Calculations on SnSi4 (C2/m, #12) with DFT (r2SCAN) yield a wavenumber of the lowest-lying optical phonon at the Brillouin zone centre (negative if imaginary) of 69.36 cm^-1, a direction-averaged CLTE at 300 K of 3.152 ×10⁻⁶ K⁻¹, a mean Gruneisen parameter ⟨γ⟩ (300 K) of 0.507, a C_P(T = 300 K) of 104.30 J/(mol K) and an entropy (298.15 K) of 117.70 J/(mol K).
Calculations on Zr3N4 (C2/m) with PET-OMAD-S (machine-learned potential) yield a wavenumber of the lowest-lying optical phonon at the Brillouin zone centre (negative if imaginary) of 121.2 cm^-1, a direction-averaged CLTE at 300 K of 6.455 ×10⁻⁶ K⁻¹, a mean Gruneisen parameter ⟨γ⟩ (300 K) of 1.541, a C_P(T = 300 K) of 132.65 J/(mol K) and an entropy (298.15 K) of 125.44 J/(mol K).
Calculations on Cu3TiS2Te2 (Cmm2) with DFT (PBEsol) yield a wavenumber of the lowest-lying optical phonon at the Brillouin zone centre (negative if imaginary) of 62.62 cm^-1, a direction-averaged CLTE at 300 K of 9.658 ×10⁻⁶ K⁻¹, a mean Gruneisen parameter ⟨γ⟩ (300 K) of 0.533, a C_P(T = 300 K) of 188.00 J/(mol K) and an entropy (298.15 K) of 278.64 J/(mol K).
With PET-OMAD-S (machine-learned potential), we obtain for Cr3Si-type OsNb3 a wavenumber of the lowest-lying optical phonon at the Brillouin zone centre (negative if imaginary) of 123.6 cm^-1, a direction-averaged CLTE at 300 K of 5.061 ×10⁻⁶ K⁻¹, a mean Gruneisen parameter ⟨γ⟩ (300 K) of 1.349, a C_P(T = 300 K) of 95.56 J/(mol K) and an entropy (298.15 K) of 134.32 J/(mol K).